tetragonal Ti4FeIr5 (space group P4/mmm) | DFT-r2SCAN | unit cell volume (Z = 1) 146.4 Å³
rhombohedral AsTe3 (space group R-3m) | r2SCAN+rVV10 | unit-cell volume (hexagonal axes) 341.0 Å³ | number of atoms in the cell 12
rock-salt NaH | DFT-r2SCAN | unit cell volume 109.0 Å³ | number of atoms in the cell 8
triclinic C18H15NO3 (space group P-1) | r2SCAN+rVV10 | cell volume V 678.6 Å³ | number of formula units Z 2 | volume per atom 9.170 Å³
tetragonal CdAl2O4 (space group P-42m) | DFT-r2SCAN | volume of the unit cell 91.54 Å³ | number of atoms in the cell 7
CaZr2Zn6 (space group P6/mmm) | DFT-r2SCAN | unit cell volume (Z = 1) 161.1 Å³
C15 YFe2 (space group Fd-3m) | vdW-DF3-opt2 | cell volume V 369.6 Å³ | number of atoms in the cell 24
Na3Mn2SbO6 (space group C2/m) | DFT-HSE06 | unit cell volume 282.2 Å³ | number of formula units Z 2
cubic NaSrCoH6 (space group F-43m) | optB88-vdW | unit cell volume (Z = 4) 376.6 Å³
tetragonal CdSnO2 (space group I-42d) | DFT-r2SCAN | unit cell volume (Z = 4) 284.7 Å³
Pb5Se4Te (space group R-3m) | PET-MAD-S 1.6 (machine-learned potential) | volume of the conventional unit cell (hexagonal axes) 920.7 Å³ | number of formula units Z 3
Ca3Mn3SnGe2 (space group P4/nmm) | DFT-PBE | conventional cell volume (18 atoms) 399.6 Å³ | volume per atom 22.20 Å³